Calculated properties

hybrid DFT (HSE06) run on C16H4N2S2F6 in P-1 finished: calculated minimum vertical gap between the valence and conduction bands = 3.00 eV, calculated E_g^SOC = 2.94 eV